DFT results

Sn3TaC (space group Pm-3m) by HISS -> ν_H 0.409, longitudinal sound velocity v_l (polycrystalline) 3.805 km/s, aggregate shear-wave velocity V_S 1.492 km/s, Debye temperature (elastic) 187.8 K
Ir4YSr (space group No. 216) by HSE -> ν_H 0.344, longitudinal sound velocity v_l (polycrystalline) 4.395 km/s, aggregate shear-wave velocity V_S 2.142 km/s, Debye temperature (elastic) 272.3 K
PbSr3O4 (space group No. 221), cell parameters taken from Sr3CaO4 by r²SCAN -> ν_H 0.285, longitudinal sound velocity v_l (polycrystalline) 5.453 km/s, aggregate shear-wave velocity V_S 2.991 km/s, Debye temperature (elastic) 390.0 K
RhFeNb6 (space group No. 200) by BEEF-vdW -> ν_H 0.317, longitudinal sound velocity v_l (polycrystalline) 5.878 km/s, aggregate shear-wave velocity V_S 3.042 km/s, Debye temperature (elastic) 395.6 K
AlCoNiCu (space group Pmmm) by r²SCAN -> ν_H 0.312, longitudinal sound velocity v_l (polycrystalline) 5.869 km/s, aggregate shear-wave velocity V_S 3.068 km/s, Debye temperature (elastic) 455.5 K
double perovskite barium zinc tungstate by GGA-PBEsol -> ν_H 0.309, longitudinal sound velocity v_l (polycrystalline) 5.394 km/s, aggregate shear-wave velocity V_S 2.836 km/s, Debye temperature (elastic) 399.2 K
In2MoTi3 (space group No. 123) by GGA-PBEsol -> ν_H 0.302, longitudinal sound velocity v_l (polycrystalline) 5.225 km/s, aggregate shear-wave velocity V_S 2.782 km/s, Debye temperature (elastic) 356.4 K